First-principles data

DFT (r2SCAN) predicts that tetragonal Tl₂PdBrCl₅ (space group I4mm) has a directional harmonic mean hole mass ⟨1/mh*⟩⁻¹ of 1.170 m_0. DFT (r2SCAN) predicts that Rb2Co3S4 (space group Ibam) (at 300 K) has an a-axis κph within one 100 nm crystallite of 2.0 W/(m K), a grain-interior phonon thermal conductivity parallel to b at 100 nm grain size of 1.9 W/(m K) and a lattice thermal conductivity along the c axis within a single 100 nm grain of 1.1 W/(m K). WC gives VW3CN3 (space group P-6m2) (remark: doubtful: it includes the strain energy of another functional's geometry) a formation enthalpy of -0.61 eV per atom. derived from DFT (r²SCAN) gives trigonal HgAs₂O₆ (space group P3̄1m) a r²SCAN bandgap before the G₀W₀ correction of 1.50 eV. DFT (r2SCAN) gives La8CoRuIr2 (space group P2/m) a mean net atomic charge of La from Bader analysis of 1.03 e, a mean net atomic charge of Co from Bader analysis of -1.79 e, a mean net atomic charge of Ru from Bader analysis of -2.08 e and a mean net atomic charge of Ir from Bader analysis of -2.21 e. hybrid DFT (HSE06) gives monoclinic ReAgCl₆ (space group C2/m) a calculated smallest valence-to-conduction band separation at the same k-point of 1.07 eV. SevenNet-0 (machine-learned potential) gives tetragonal AlZnBO₄ (space group I4̄) an average volume per atom of 10.5 Å^3/atom. DFT (r2SCAN) predicts that rhombohedral NbY₆O₁₂ (space group R3̄) has an energy above the ground-state hull of 25 meV atom⁻¹, a crystal binding energy relative to isolated atoms of 7.05 eV per atom and a volumetric mass density of 5.28 g/cc. r²SCAN with HSE06 band edges predicts that Va_B in tetragonal Mg₂B₂₄C (space group P4̄n2) (Wyckoff site 8i, x = 0.08, y = 0.33, z = 0.6) has a (-1/-2) CTL above the VBM of 1.94 eV, a (-1/-2) CTL below the CBM of 1.45 eV, a (-2/-3) CTL above the VBM of 3.30 eV and a (-2/-3) CTL below the CBM of 0.09 eV. optPBE-vdW predicts that Cd_Ir in cubic Ir₃Nb (space group Pm3̄m) (1 of 24 replaced) has a near-Fermi-level density of states (DOS, window half-width ≈ 0.4 eV) of 0.488 states/eV per atom. DFT (r2SCAN) gives monoclinic PdGdKO₃ (space group C2/m) a mean K Bader volume of 18.5 Å^3, a mean Gd Bader volume of 14.6 Å^3, a mean Pd Bader volume of 16.9 Å^3 and a mean O Bader volume of 13.5 Å^3. DFT (r2SCAN) predicts that tetragonal In₂MgSc₅ (space group P4/mmm) has a formation enthalpy of -0.33 eV per atom. the study of doping limits (r²SCAN, against HSE06's band edges) gives rhombohedral LiSbS₂ (space group R3̄) a VBM-referenced Fermi energy at the hole-doping limit of 1.34 eV, an n-type Fermi-level pinning position below the conduction band edge of 0.41 eV and a lesser of the p-type doping limit above EV and the n-type doping limit below EC of 0.41 eV. DFT (r2SCAN) predicts that hexagonal ZnFe₆Ge (space group P6̄m2) has an electronic DOS at the Fermi energy of 0.53 per eV per atom. DFT (r2SCAN) predicts that monoclinic Zn₂La₄N (space group C2/m) has a CIELAB lightness of 82, an a* of -1, a b* of 10 and a CIELAB chroma C* of 10. r²SCAN+rVV10 predicts that monoclinic PaTl₂NaSe₄ (space group P2/m) has a calculated smallest valence-to-conduction band separation at the same k-point of 1.09 eV and a calculated band gap in the presence of spin-orbit coupling of 0.59 eV. hybrid DFT (HSE06) predicts that orthorhombic GaTiSi (space group Cmcm) (at 9 GPa) has an average volume per atom of 14.0 Å^3/atom. vdW-DF-cx gives monoclinic ordered Zr₀.₅Ti₀.₅Se₂ (space group P2/m) ((001)-plane biaxial strain: -3%, cell clamped out of plane) a near-Fermi-level density of states (DOS, window half-width ≈ 0.2 eV) of 0.226 states/eV per atom. r²SCAN+rVV10 gives a fcc Pd (111)/trigonal SrGeTeO₆ (0001) stack a shortest interatomic distance across the interface of 2.88 angstrom and an interfacial dipole of 1.19 eV. DFT (r2SCAN) predicts that hexagonal PtPd₃ (space group P6̄m2) has a magnetization M of 0.42 μB/atom. DFT (r2SCAN) predicts that C14 Laves phase DyMg2 (space group P63/mmc) has a (1/ρ)(dρ/dT) at 300 K of 0.35 % per K, a specific electrical resistance at 77 K of 9.5 μΩ·cm, a resistivity of a 8 nm nanowire along the most favorable of the three axes at 300 K of 63 μΩ·cm, a current-weighted carrier mean free path ℓ (300 K) of 3.7 nm, a Drude relaxation time at 300 K of 9.2 fs and a κe (Wiedemann–Franz, 300 K) of 15 W/(m K). DFT (r2SCAN) gives tetragonal RhZnCuF₆ (space group P4₂nm) an rms atomic displacement of copper per Cartesian direction at 298 K of 0.105 angstrom, an rms atomic displacement of zinc per Cartesian direction at 298 K of 0.093 angstrom, an rms atomic displacement of rhodium per Cartesian direction at 298 K of 0.079 angstrom and an rms atomic displacement of fluorine per Cartesian direction at 298 K of 0.117 angstrom. DFT (r2SCAN) gives tetragonal Bi₂TlO₄Cl (space group P4/mmm) an electric field gradient Vzz at Tl of -4.42 ×10²¹ V/m², an asymmetry parameter η of the Tl EFG tensor of 0.00, an electric field gradient Vzz at Bi of -25.3 ×10²¹ V/m², an asymmetry parameter η of the Bi EFG tensor of 0.00, a magnitude of e²qQ/h at the Bi site of 258 MHz and a highest-frequency Bi NQR line of 43.0 MHz. r²SCAN+rVV10 predicts that Ni6GaAl5 (space group Cmmm) (remark: doubtful: it includes the strain energy of another functional's geometry) has a formation enthalpy of -0.62 eV per atom. r²SCAN+rVV10 predicts that an orthorhombic NiSi (011)/orthorhombic MgSiN₂ (100) stack has a shortest interatomic distance across the interface of 1.77 angstrom and an interfacial dipole of 1.38 eV. DFT (r2SCAN) predicts that tetragonal Ga₂MgCa₃ (space group P4/mmm) has a free-carrier plasma energy without interband screening of 5.16 eV, a lowest unscreened intraband plasma energy over electric-field directions of 4.68 eV, an energy of the lowest plasmon mode of 11.01 eV, a plasmonic quality factor −ε1/ε2 at 633 nm of 0.73, a solar absorptance of an opaque sample of 30 % and a fraction of daylight transmitted by a 10-nm-thick film of 37 %. MACE-MPA-0 (machine-learned potential) gives SrNiRuGe2 (space group I-4m2) (+1.5% biaxial strain in the (001) plane) an energy difference ΔE with respect to the unstrained lattice of 2.676 meV atom⁻¹ and a ⟨σ∥⟩ (tension positive) of 1.510 GPa. DFT (r2SCAN) gives cubic Mg₃AgSe₄ (space group Pm3̄m) a CIELAB lightness of 37, an a* of 13, a b* of -10 and a CIELAB chroma C* of 17. DFT (r2SCAN) gives orthorhombic GaPd₃La (space group Imma) a CIELAB lightness of 78, an a* of 1, a b* of 3 and a CIELAB chroma C* of 3. DFT (r2SCAN) gives NaCl-type cadmium selenide a plasma energy ħω_p of 0.45 eV, a root-mean-square Fermi velocity of 2.62 ×10⁵ m/s and a ρ·λ of 743 ×10⁻¹⁶ Ω m². r²SCAN+rVV10 predicts that In₂O₃-SiO₂-WO₃ glass (molar ratio 33.3:40:26.7) (remark: a learned potential made the glass) has a high-frequency relative permittivity (ε∞) of 3.49 and a total static dielectric constant of 10.9. DFT (r2SCAN) gives tetragonal Pd₃MnLa₂As₄ (space group P4̄m2) a plasma energy ħω_p of 2.83 eV, a root-mean-square Fermi velocity of 4.00 ×10⁵ m/s, a ρ·λ of 28.1 ×10⁻¹⁶ Ω m², a minimum plasma frequency of 1.73 eV, a largest principal plasma frequency of 3.25 eV and a ρλ along the most favorable axis of 22.3 ×10⁻¹⁶ Ω m².